Computed values

When Ni$_{2}$PdTe$_{2}$ (C2/c, monoclinic) is calculated with r2SCAN, the plasma frequency is 4.24 eV, the rms Fermi velocity is 4.46 ×10⁵ m/s, the resistivity times mean free path is 12.7 ×10⁻¹⁶ Ω m², the lowest plasma frequency is 3.09 eV, the highest plasma frequency is 4.97 eV and the resistivity times mean free path along best axis is 9.18 ×10⁻¹⁶ Ω m².